[LAK] La2CuSiAl6 in P4mm: unit cell volume = 202.3 Å³, number of atoms in the cell = 10
[r2SCAN] orthorhombic Ir2Si in Pnma: unit cell volume = 161.4 Å³, number of atoms in the cell = 12